First-principles data

Compound	Space group	System	Functional	Remark	Result
cubic AlP(110) covered by CsCl-type TbMg(110)	-	-	r²SCAN+rVV10	-	closest atomic contact across the interface 2.71 angstrom; dipole-induced potential shift at the interface -0.861 eV
PdSr2O4	Pbam	-	r2SCAN meta-GGA	-	strongest IR peak position 338 cm-1; maximum IR mode intensity 1402 km/mol; total integrated IR intensity 4362 km/mol; maximum polar-mode LO frequency ωLO 594 cm-1
DyAgTe2	P-421m	electrons	HSE06 hybrid DFT	-	thermopower at room temperature for a doping level of 1e+18 cm⁻³ -469 μV K⁻¹; thermopower at room temperature for a doping level of 1e+19 cm⁻³ -278 μV K⁻¹; thermopower at room temperature for a doping level of 1e+20 cm⁻³ -130 μV K⁻¹; thermopower at room temperature for a doping level of 1e+21 cm⁻³ -49 μV K⁻¹
Ga7MgAc2	P-4m2	-	r2SCAN meta-GGA	-	C_abs/V of a small sphere in water (400–700 nm) 10 μm²/μm³; C_abs/V of a small sphere in water (700–1350 nm) 4.1 μm²/μm³
Hf5Si3–AlGaN2(000-1) interface	-	-	r²SCAN with HSE06 band edges	this method failed its lab check	ΦBn 1.54 eV; ΦBp 2.64 eV
Sn5Si	C2/m	-	r2SCAN meta-GGA	-	computed E_gap 0.00 eV
TaAmEu2O6	P21/c	-	r2SCAN meta-GGA	-	magnitude of the Eu spin magnetic moment with spin-orbit coupling 6.54 μB; magnitude of the Am spin magnetic moment with spin-orbit coupling 5.43 μB; net spin moment with SOC 19.78 μB per formula unit
TlAg2ICl2	P21/m	-	HSE06 hybrid DFT	-	computed E_gap 3.28 eV
CsReO4 (cesium perrhenate)	R3	-	PBE0	without LO-TO splitting	highest-frequency Γ mode without LO–TO splitting 1035 cm-1
C15H12N2O3	P21	-	r²SCAN+rVV10 shifted to the HSE06 gap	-	long-wavelength limit of the optical refractive index n∞ 1.71; electronic dielectric constant 2.92; 589 nm refractive index 1.75; birefringence Δn at long wavelengths 0.135; Δn(589 nm) 0.157; V-number 27
GaInSe2	P-6m2	-	HSE06+D3	-	cell volume per atom 25.8 Å3/atom
Ru2CaSrGe2	P4mm	-	vdW-DF3-opt2	-	D(E) averaged from about 0.4 eV below to about 0.4 eV above EF 0.468 states/eV per atom